DFT results

formula	space group	theory	result
Ba2ZrPbO6	P4/mmm	WC	unit cell volume (10 atoms) 153.3 Å³; volume per atom 15.33 Å³
orthorhombic Pd2GeSi	Pmn21	MACE-MPA-0 (machine-learned potential)	unit cell volume 124.2 Å³; number of formula units Z 2
Cu2HgSiS4	Pmn21	SevenNet-l3i5 (machine-learned potential)	cell volume V 315.4 Å³; number of atoms in the cell 16
tetragonal CuO (copper(II) oxide)	P42/mmc	DFT-PBE	cell volume V 45.32 Å³; number of formula units Z 2
ZnCN2	R-3m	r2SCAN+rVV10	cell volume (hexagonal axes, Z = 3) 125.6 Å³
AlB2-type zirconium diboride	-	r2SCANh	volume of the conventional unit cell (Z = 1) 30.72 Å³; volume per atom 10.24 Å³
tetragonal SrCoO2F	P4/nmm	r2SCAN+U	unit-cell volume 137.2 Å³; number of atoms in the cell 10
rhombohedral NiO (nickel(II) oxide)	R-3m	hybrid DFT (HSE06)	unit-cell volume (hexagonal axes, Z = 3) 54.59 Å³
orthorhombic Ca6Au5P	Immm	DFT (r2SCAN)	volume of the unit cell 555.8 Å³; number of atoms in the cell 24; volume per atom 23.16 Å³
CaRhAs	Pnma	DFT (r2SCAN)	conventional cell volume 224.8 Å³; number of atoms in the cell 12; volume per atom 18.73 Å³
monoclinic HfZrVS6	Cm	r2SCAN+D3(BJ)	unit-cell volume 379.7 Å³; number of atoms in the cell 18
trigonal La3P2S	P-3m1	PBEsol+D3(BJ)	cell volume (6 atoms) 150.8 Å³